Rh₂(SO₄)₃ (R3̄, no. 148), at 600 K
functional: r2SCAN
volumetric heat capacity at constant volume: 2.83 MJ/(m³ K)

Ta₂Se₉ (P1̄, no. 2)
functional: r2SCAN+rVV10 shifted to the HSE06 gap
long-wavelength limit of the optical refractive index n∞: 3.09
electronic contribution to the dielectric constant: 9.53
index of refraction at 589 nm: 3.66
birefringence Δn at long wavelengths: 0.572
birefringence (λ = 589 nm): 1.880
direct-transition absorption onset at α = 1 × 10⁴ cm⁻¹: 1.28 eV